With r²SCAN+U+rVV10, we obtain for Co₃TeO₈ [R-3m] a Co 3d contribution to N(E_F) in states per eV per Co atom of 0.072, a Te 5s contribution to N(E_F) in states per eV per Te atom of 0.00, a Te 5p contribution to N(E_F) in states per eV per Te atom of 0.00 and an O 2p contribution to N(E_F) in states per eV per O atom of 0.030. Calculations on Ir2Si [P-62m] with revTPSS yield a density of states N(E) averaged over approximately E_F ± 0.2 eV of 0.868 states/eV per atom. Calculations on IrZn₄ [Im-3m] with r2SCAN yield a mean Bader charge on iridium atoms of -1.26 e and a mean Bader charge on zinc atoms of 0.32 e. With r2SCAN, we obtain for Ca₂Cu₂In [C2/c] an optical dielectric constant (real part, 633 nm) of -11 and an ε_2 at 633 nm of 11.